MnGeOS (Pbca) by DFT-r2SCAN → unit cell volume 543.4 Å³, number of atoms in the cell 32
tetragonal BaO2 by DFT-r2SCAN → unit-cell volume (Z = 2) 99.54 Å³, volume per atom 16.59 Å³